First-principles data

DFT (r2SCAN) run on EuNiGe (Pnma) finished: unit cell volume (Z = 4) = 252.0 Å³, volume per atom = 21.00 Å³
DFT (PBEsol) run on K3TaNb2O9 (Cmmm) finished: unit cell volume = 380.4 Å³, number of atoms in the cell = 30